{"compound": "Mo3TlTe3", "space_group": "P63/m, hexagonal", "method": "LAK", "volume of the conventional unit cell (14 atoms) [Å³]": 403.1}
{"compound": "barium telluride (BaTe)", "space_group": "P63/mmc, hexagonal", "method": "r²SCAN+rVV10", "unit-cell volume (Z = 4) [Å³]": 344.7, "volume per atom [Å³]": 43.09}